[r²SCAN+rVV10] non-crystalline Ta₂O₅-SiO₂-Al₂O₃-TiO₂ (molar ratio 38.1:28.4:11.2:22.4) (remark: a learned potential made the glass): material density = 5.594 g cm⁻³, Young's modulus (Y) = 90.186 GPa, avg. CN of cations = 5.059, mean bond distance = 1.876 Å, formation energy relative to the pure elements = -3.059 eV/atom
[r²SCAN+rVV10] BiI2F in P-3m1: D_calc = 6.87 g cm⁻³, decomposition energy ΔE_d (compound minus competing phases) = 192 meV/atom, cohesive energy per atom = 2.63 eV/atom
[r2SCAN] a-B₁₀Co₄₀Fe₅₀ (remark: a learned potential made the glass; some cells are partly ordered): material density = 7.96 g cm⁻³
[r²SCAN+rVV10] non-crystalline Ga₂O₃-In₂O₃-GeO₂-SnO₂ (molar ratio 32:24.2:23.4:20.3) (remark: a learned potential made the glass): material density = 5.92 g cm⁻³
[r2SCAN] Li2CuVSe2S2 in P2: D_calc = 2.92 g cm⁻³, decomposition energy ΔE_d (compound minus competing phases) = 18 meV/atom, cohesive energy per atom = 3.85 eV/atom
[r²SCAN+rVV10] amorphous Al82Hf18 oxynitride with 48% N (remark: a learned potential made the glass): material density = 4.67 g cm⁻³
[r²SCAN+rVV10] ordered ZnTe₀.₅S₀.₅ in I4̄2d: D_calc = 5.15 g cm⁻³, decomposition energy ΔE_d (compound minus competing phases) = 37 meV/atom, cohesive energy per atom = 2.94 eV/atom
[rev-vdW-DF2] PbGa₈O₁₂F₄ in C2/m: D_calc = 5.90 g cm⁻³, decomposition energy ΔE_d (compound minus competing phases) = 87 meV/atom
[r2SCAN] La4Co2Ag5 in P2/m: D_calc = 7.64 g cm⁻³
[r2SCAN] ZrNb₂C₃ in P3̄m1: D_calc = 7.34 g cm⁻³, decomposition energy ΔE_d (compound minus competing phases) = 5 meV/atom, cohesive energy per atom = 7.68 eV/atom, density of states at the Fermi level = 0.27 per eV per atom
[r²SCAN+rVV10] CuMgCrTe₃ in R3m: D_calc = 5.95 g cm⁻³, decomposition energy ΔE_d (compound minus competing phases) = 92 meV/atom, cohesive energy per atom = 3.35 eV/atom, density of states at the Fermi level = 0.17 per eV per atom
[r2SCAN] Ni4Zn4As4H in Cm: D_calc = 7.38 g cm⁻³, cohesive energy per atom = 3.09 eV/atom, density of states at the Fermi level = 0.471 per eV per atom